First-principles data

* ZnTi2O2(AsO4)2 (space group P21/c): r2SCAN+rVV10 conventional cell volume (30 atoms) 366.9 Å³
* Th₆N₅F (space group No. 12): DFT-PBEsol conventional cell volume 400.8 Å³, number of formula units Z 2
* wurtzite BP (space group No. 186): r2SCAN+rVV10 conventional cell volume (4 atoms) 46.52 Å³, volume per atom 11.63 Å³
* BaRhAsO6 (space group P312): optPBE-vdW conventional cell volume 132.7 Å³, number of atoms in the cell 9
* Ni (space group No. 229): MEAM (force field) conventional cell volume (2 atoms) 21.82 Å³
* In₂B₂As₃Sb (space group No. 42): PET-OMat-S (machine-learned potential) (remark: doubtful: it relaxed to a cell whose proportions differ from the given one's by over 8%) conventional cell volume 703.5 Å³, number of atoms in the cell 32, volume per atom 21.99 Å³
* ZnAs₂ (space group No. 164): DFT-HSE06 conventional cell volume (3 atoms) 57.62 Å³, volume per atom 19.21 Å³
* Sr₁₆AcBi₇Sc₇TaO₄₈ (space group No. 2): DFT-HSE06 conventional cell volume 1116 Å³, number of formula units Z 1, volume per atom 13.95 Å³
* TlTiTaO5 (space group Pnma): r2SCANh conventional cell volume 461.1 Å³, number of atoms in the cell 32
* LuNiGa₂ (space group No. 63): DFT-PBEsol conventional cell volume 255.2 Å³, number of formula units Z 4
* Fe₄IrPd₃ (space group No. 123): DFT-r2SCAN conventional cell volume (Z = 1) 109.7 Å³, volume per atom 13.71 Å³
* PtNi₃ (space group No. 166): SOGGA11 conventional cell volume (hexagonal axes, 12 atoms) 152.7 Å³
* SnGeN₂ (space group No. 46): DFT-r2SCAN conventional cell volume 223.0 Å³, number of formula units Z 4
* La4Ti2TcO12 (space group R-3): r2SCAN+U conventional cell volume (hexagonal axes) 712.5 Å³, number of formula units Z 3
* Zn₂SnO₃(CO₃) (space group No. 1): r2SCAN+rVV10 conventional cell volume 841.6 Å³, number of atoms in the cell 80, volume per atom 10.52 Å³
* Al₄GaN₄As (space group No. 119): SCAN conventional cell volume 248.8 Å³, number of atoms in the cell 20